First-principles data

formula, space group, case, method, calculated direct band gap [eV]
NbTaAl2O8, "Cm, No. 8", "(100) biaxial strain, ε = -3%", HSE06@PBE, 5.925